First-principles data

Compound; Symmetry; Case; Method; Remark; Calculated band gap [eV]
IrNbZr2; Ama2; on the lattice of Ta2NbIr; GAM; -; 0.00
Au5AgPd6; Cmmm; -; r2SCAN meta-GGA; -; 0.00
CoTe2I; P-1; -; HSE06 hybrid DFT; -; 0.00
CaSr3F8; I4/mmm; -; HSE06 hybrid DFT; -; 8.99
CaPdIn2; Cmcm; -; r2SCAN meta-GGA; -; 0.00
Li3PmHo2Te6; C2/m; -; HSE06 hybrid DFT; 4f levels left out; 1.48
BeCd2Te3; P3m1; on the lattice of BeZn2Te3; r²SCAN+rVV10; -; 1.82
PbSrO2; P21/m; -; HSE06 hybrid DFT; -; 3.18